Calculated properties

PBE gives monoclinic Lu2TaW2Si4 [No. 14] a ρ_calc of 11.20 g cm⁻³, an E_coh of 6.34 eV atom⁻¹ and a DOS at EF of 0.42 per eV per atom.

r²SCAN gives hexagonal GdIrIn [No. 189] a ρ_calc of 11.92 g cm⁻³, an E_coh of 5.28 eV atom⁻¹ and a DOS at EF of 0.65 per eV per atom.

r2SCAN+rVV10 predicts that Na2CdSnSe4 [I-42m] has a ρ_calc of 4.09 g cm⁻³ and an E_coh of 3.06 eV atom⁻¹.

r²SCAN predicts that tetragonal RbLi2F3 [No. 139] has a ρ_calc of 3.57 g cm⁻³, an energy above the convex hull of competing phases of 17 meV per atom and an E_coh of 4.14 eV atom⁻¹.

r²SCAN gives Ca2Mg2GeSi [P4mm] a ρ_calc of 2.71 g cm⁻³, an energy above the convex hull of competing phases of 24 meV per atom and an E_coh of 3.25 eV atom⁻¹.

PBE predicts that rhombohedral Yb2Be2Al2O7 [No. 166] has a ρ_calc of 4.60 g cm⁻³, an energy above the convex hull of competing phases of 166 meV per atom, an E_coh of 5.76 eV atom⁻¹ and a DOS at EF of 0.31 per eV per atom.

r2SCAN+U predicts that monoclinic Mn3O4(OH)2 [No. 5] has a ρ_calc of 4.56 g cm⁻³ and an energy above the convex hull of competing phases of 12 meV per atom.

r2SCAN+rVV10 predicts that rhombohedral KLa(CO3)2 [No. 148] has a ρ_calc of 3.30 g cm⁻³ and an E_coh of 6.06 eV atom⁻¹.

r²SCAN predicts that hexagonal KInTe [No. 194] has a ρ_calc of 4.47 g cm⁻³ and an E_coh of 2.49 eV atom⁻¹.

r²SCAN predicts that tetragonal MgPb5 [No. 140] has a ρ_calc of 9.55 g cm⁻³, an energy above the convex hull of competing phases of 60 meV per atom, an E_coh of 2.62 eV atom⁻¹ and a DOS at EF of 0.43 per eV per atom.

r2SCAN+rVV10 predicts that monoclinic NaYSi2O4(OH)4 [No. 4] has a ρ_calc of 3.32 g cm⁻³, an energy above the convex hull of competing phases of 17 meV per atom and an E_coh of 5.34 eV atom⁻¹.

r2SCAN+rVV10 gives rhombohedral Ba2As [No. 166] a ρ_calc of 3.69 g cm⁻³.